Simulation summary

Boltzmann transport at a constant relaxation time (r2SCAN's bands fitted to HSE06's, with spin-orbit coupling) run on RhPTe (P2_13), temperature: 600, bands: hse06, doping: 21 finished: thermoelectric power for 10²¹ electrons/cm³ at 600 K assuming a constant relaxation time = -174 μV K⁻¹, electron conductivity effective mass at n = 10²¹ cm⁻³ and 600 K = 1.42 m_e, electron complexity factor at 600 K and n = 10²¹ cm⁻³ = 4.4, (S²σ)_max for electron doping (CRTA, τ = 10 fs, T = 600 K) = 60.0 μW/(cm K²), maximum n-type power factor along the best axis at 600 K (τ = 10 fs) = 60.0 μW/(cm K²), ratio of the maximum n-type power factor along the best axis to the worst-axis power factor at the same carrier concentration and 600 K = 1.0